Calculated properties

Calculations on SnNb2Te4 (P21/c) with r2SCAN+rVV10 yield a depth of the monolayer conduction band minimum below the vacuum level of 4.37 eV, a layer thickness between outermost atomic planes of 3.78 Å, a center-to-center distance between adjacent layers in the bulk of 7.16 Å and a minimum interlayer atom–atom distance of 3.84 Å.